Simulation summary

At the r²SCAN level, GaSiO<sub>3</sub> (space group P-31m) shows a Raman scattering efficiency of the strongest peak above 50 cm⁻¹ of 38.3 10⁻⁹ per cm and steradian, a total Raman dS/dΩ (non-LO modes with ω > 50 cm⁻¹) of 145.7 10⁻⁹ per cm and steradian, an integrated intensity of the strongest Raman mode normalized to the total spectral area of 26 % and a highest zone-centre vibrational wavenumber excluding the longitudinal-optical (LO) shift of 828 cm⁻¹.